DFT results

MoO<sub>2</sub>Te in P-1, No. 2 (temp. 600 K) was studied in r²SCAN+U (remark: metallic, and in good metals electrons carry most of the heat; the lattice part leaves out scattering by electrons, so may be too high), where its κ<sub>ph</sub> ∥ a equals 3.5 W/m-K, its κ<sub>L</sub>,b equals 3.6 W/m-K and its κ<sub>L</sub>,c equals 2.9 W/m-K.
wurtz-stannite Cu<sub>2</sub>FeSiS<sub>4</sub> (temp. 300 K) was studied in DFT-r2SCAN, where its lattice thermal conductivity κ<sub>L</sub> equals 6.0 W/m-K, its lattice thermal conductivity without isotope scattering equals 6.0 W/m-K, its κ<sub>lat</sub> (grain size 100 nm) equals 2.6 W/m-K, its phonon thermal diffusivity equals 3.0 mm²/s, its C<sub>V</sub> per unit volume equals 2.03 MJ/(m³ K) and its heat-capacity-weighted anharmonic phonon linewidth as a percentage of frequency equals 2.2.
Within r²SCAN+rVV10, the silver magnesium tin telluride Ag<sub>2</sub>MgSnTe<sub>4</sub> in I-42m, No. 121 (temp. 300 K) is found to have a lattice thermal conductivity κ<sub>L</sub> of 0.99 W/m-K, a lattice thermal conductivity without isotope scattering of 1.0 W/m-K, a κ<sub>lat</sub> (grain size 100 nm) of 0.71 W/m-K, a phonon thermal diffusivity of 0.82 mm²/s, a C<sub>V</sub> per unit volume of 1.21 MJ/(m³ K) and a heat-capacity-weighted anharmonic phonon linewidth as a percentage of frequency of 5.0.
Within r²SCAN+U, gamma-manganese dioxide in C2/m, No. 12 (temp. 600 K) is found to have a κ<sub>ph</sub> ∥ a of 17 W/m-K, a κ<sub>L</sub>,b of 40 W/m-K and a κ<sub>L</sub>,c of 15 W/m-K.